Computed values

## tetragonal Y2ZnGa5 (I4mm)
r²SCAN results
electrons per atom (filled shells, Ga 4p): 2.1
band centre from the Fermi level (filled shells, Ga 4p): -3.17 eV

## Fm-3m Co2FeSi(110) on P-43m Cu3VS4(110)
r2SCAN+rVV10 results
remark: this method failed a lab check: work of separation
work of separation: 1.47 J/m²

## monoclinic Na2CdPtO4 (P2/m)
r²SCAN results
hole mass (along b): 0.81 m_e
hole mass (along c): 1.4 m_e

## orthorhombic CuHgPdO4 (Imma)
r2SCAN shifted to the HSE06 gap results
refractive index at long wavelengths: 2.73
electronic permittivity: 7.47
refractive index at 589 nm: 3.12
birefringence at long wavelengths: 0.156
birefringence at 589 nm: 0.203
onset of direct absorption at 1 per μm: 2.33 eV